Calculations on tetragonal ordered NiGe0.5Si0.5 (P4/nmm, tetragonal) (-1.5% (001) biaxial strain) with r²SCAN yield a mean in-plane stress (negative in compression) of -4.341 GPa.